Within PBEsol, intermetallic Nb3Zr2W3 [Immm] (sheared by +1.2% between the [100] and [001] axes) is found to have a density of states N(E) averaged over approximately EF ± 0.2 eV of 1.077 states/eV per atom, a strain energy of 0.394 meV per atom and a τ of 0.596 GPa.

Within LDA, a (110)-oriented surface of vanadium rhodium antimonide (VRhSb) [F-43m] (film thickness 6.4 Å) is found to have a density of states N(E) averaged over approximately EF ± 0.2 eV of 0.845 states/eV per atom, a spin polarization near EF of 60.03 % and a maximum site-projected spin moment of 1.544 μ_B.

iron aluminum selenide (FeAlSe3) [Cmc2_1] was studied in PBEsol, where its density of states N(E) averaged over approximately EF ± 0.2 eV equals 0.393 states/eV per atom, its spin polarization near EF equals -4.14 % and its maximum site-projected spin moment equals 0.679 μ_B.

Within AM05, gold copper gallium sulfide (AuCu2GaS4) [I-42m] (under biaxial strain of -1% in the (001) plane) is found to have a density of states N(E) averaged over approximately EF ± 0.2 eV of 0.640 states/eV per atom.

Within rSCAN, Ti2VAu [P4/mmm] (remark: doubtful: the average over energy may be far from the value at the Fermi level itself, and can even change the other way) is found to have a density of states N(E) averaged over approximately EF ± 0.2 eV of 1.010 states/eV per atom.

B1 C1 Rb1 [P6_3/mmc] was studied in PBEsol, where its density of states N(E) averaged over approximately EF ± 0.2 eV equals 0.073 states/eV per atom, its Voigt–Reuss–Hill shear modulus equals 96.68 GPa, its VRH-averaged elastic modulus E equals 229.5 GPa, its elastic modulus C11 equals 377.6 GPa, its elastic modulus C12 equals 75.62 GPa and its elastic modulus C13 equals -1.27 GPa.

1T-PdSe2 (sheared by +1.2% between the [0001] and [1-100] axes) was studied in OFR2, where its density of states N(E) averaged over approximately EF ± 0.2 eV equals 0.395 states/eV per atom, its average band velocity magnitude at EF equals 5.278 10⁵ m/s, its strain energy equals 0.183 meV per atom and its τ equals 0.254 GPa.

Within r2SCAN, Sn2Si2Ge [R3m] (-1.6% uniaxial strain along [0001]) is found to have a density of states N(E) averaged over approximately EF ± 0.2 eV of 0.029 states/eV per atom, a strain energy of 2.747 meV per atom and a uniaxial tensile stress (negative in compression) of -2.098 GPa.

intermetallic Ti6MnCo [I4/mmm] (at 6 gigapascals) was studied in PBEsol, where its density of states N(E) averaged over approximately EF ± 0.2 eV equals 1.114 states/eV per atom.

intermetallic AuCuPdSn [Ama2] was studied in PBEsol, where its density of states N(E) averaged over approximately EF ± 0.2 eV equals 0.374 states/eV per atom.

Within HSE06, intermetallic Sc6ZrNb [Pmm2] is found to have a density of states N(E) averaged over approximately EF ± 0.2 eV of 0.904 states/eV per atom.

Within TM, MoNi4 [I4/m] (+3% biaxial strain in the (001) plane, other dimensions held) is found to have a density of states N(E) averaged over approximately EF ± 0.2 eV of 1.087 states/eV per atom.

Within PBEsol, intermetallic Y2Pt3PdSn2 [P3m1] is found to have a density of states N(E) averaged over approximately EF ± 0.2 eV of 0.447 states/eV per atom, a Voigt–Reuss–Hill shear modulus of 55.07 GPa, a VRH-averaged elastic modulus E of 145.9 GPa, an elastic modulus C11 of 229.6 GPa, an elastic modulus C12 of 121.8 GPa and an elastic modulus C13 of 88.98 GPa.

Within LDA, Pb2Ge3C [Imm2] (on the lattice of Sn2Ge3C) (remark: doubtful) is found to have a density of states N(E) averaged over approximately EF ± 0.2 eV of 0.134 states/eV per atom.

A (110)-oriented surface of silver vanadium titanium sulfide (Ag2V2TiS6) [C2/m] (film thickness 9.5 Å) was studied in OFR2, where its density of states N(E) averaged over approximately EF ± 0.2 eV equals 0.313 states/eV per atom.

Within r2SCAN+rVV10, the (100) surface of Y5CS5 [C2/m] (17.2 Å film) is found to have a density of states N(E) averaged over approximately EF ± 0.2 eV of 0.243 states/eV per atom.

Within r2SCAN, intermetallic Pd4CuIn5 [P3m1] ((0001) plane strained biaxially by +2%, remaining dimensions unchanged) is found to have a density of states N(E) averaged over approximately EF ± 0.2 eV of 0.424 states/eV per atom, a strain energy of 5.942 meV per atom and a ⟨σ∥⟩ (tension positive) of 2.695 GPa.

Within r2SCAN, tantalum niobium nitride (TaNb2N3) [Immm] (at 3 gigapascals) is found to have a density of states N(E) averaged over approximately EF ± 0.2 eV of 0.439 states/eV per atom.

RhPd2Pt2 [C2/m] (on the lattice of RhNi2Pt2) was studied in PBEsol+SOC, where its density of states N(E) averaged over approximately EF ± 0.2 eV equals 1.521 states/eV per atom.

V7Ge [I4/mmm] was studied in PBEsol, where its density of states N(E) averaged over approximately EF ± 0.2 eV equals 1.380 states/eV per atom, its Voigt–Reuss–Hill shear modulus equals 54.27 GPa, its VRH-averaged elastic modulus E equals 149.0 GPa, its elastic modulus C11 equals 273.3 GPa, its elastic modulus C12 equals 152.2 GPa and its elastic modulus C13 equals 158.8 GPa.

Within HSE06, intermetallic MoPd4 [R-3m] is found to have a density of states N(E) averaged over approximately EF ± 0.2 eV of 0.825 states/eV per atom.

intermetallic Pt2PbGa2 [P6_3/mmc] was studied in BEEF-vdW, where its density of states N(E) averaged over approximately EF ± 0.2 eV equals 0.396 states/eV per atom.

Within r2SCAN, intermetallic SrAg2Al3 [P6/mmm] is found to have a density of states N(E) averaged over approximately EF ± 0.2 eV of 0.282 states/eV per atom, an unscreened plasma energy averaged over polarisation directions of 5.366 eV, an ωp (basal plane) of 5.330 eV, a ħω_p,c of 5.439 eV, a direction-averaged ρλ of 16.26 10⁻¹⁶ Ω m² and a resistivity–mean free path product in the basal plane of 16.16 10⁻¹⁶ Ω m².

ordered Al0.5Ga0.5Te [P4/nmm] (under biaxial strain of -1.5% in the (001) plane) was studied in HSE06 (remark: doubtful: the k-mesh, or the interpolation on it, may be too coarse), where its density of states N(E) averaged over approximately EF ± 0.2 eV equals 0.384 states/eV per atom.

A (010)-oriented surface of titanium vanadium nitride (Ti2VN3) [P2_1/m] (film thickness 7.4 Å) was studied in optB88-vdW, where its density of states N(E) averaged over approximately EF ± 0.2 eV equals 0.598 states/eV per atom.

Within PBEsol, intermetallic TaCu2 [Fd-3m] is found to have a density of states N(E) averaged over approximately EF ± 0.2 eV of 1.726 states/eV per atom.

Within r2SCAN, intermetallic La7In [Fm-3m] is found to have a density of states N(E) averaged over approximately EF ± 0.2 eV of 1.343 states/eV per atom, a Voigt–Reuss–Hill shear modulus of 15.08 GPa, a VRH-averaged elastic modulus E of 38.59 GPa, an elastic modulus C11 of 38.33 GPa, an elastic modulus C12 of 24.55 GPa and an elastic modulus C44 of 25.30 GPa.

Within r2SCAN, the (10-10) intermetallic Au5Sn surface [R32] (film thickness 7.4 Å) is found to have a density of states N(E) averaged over approximately EF ± 0.2 eV of 0.398 states/eV per atom.

Within PBEsol, intermetallic NiAg2In [I4/mmm] is found to have a density of states N(E) averaged over approximately EF ± 0.2 eV of 0.440 states/eV per atom.

Within LDA, intermetallic Zn3Cu [P6_3/mmc] is found to have a density of states N(E) averaged over approximately EF ± 0.2 eV of 0.238 states/eV per atom.

Within r2SCAN-L, ordered W0.5Mo0.5O2 [Cmmm] (-2.25% strain along [001], no Poisson relaxation) is found to have a density of states N(E) averaged over approximately EF ± 0.2 eV of 0.278 states/eV per atom and a uniaxial tensile stress (negative in compression) of -11.35 GPa.

Within HISS, yttrium silver arsenide (YAgAs) [P6_3/mmc] is found to have a density of states N(E) averaged over approximately EF ± 0.2 eV of 0.476 states/eV per atom.